DFT results

| formula | space group | functional | volume of the conventional unit cell [Å³] | number of atoms in the cell |
|---|---|---|---|---|
| tetragonal MgAlGaSnAs4 | I-4 | MACE-MPA-0 (machine-learned potential) | 415.9 | 16 |